DFT results

With r²SCAN, we obtain for RhSbO₄ (space group I4₁md) a high-frequency dielectric constant ε_∞ of 6.71, an ionic contribution to the dielectric constant of 5.30, a refractive index n of 2.59, an optical birefringence of 0.221, a sub-bandgap reflectance of 0.196 and an α_e of 10.5 Å³ per formula unit.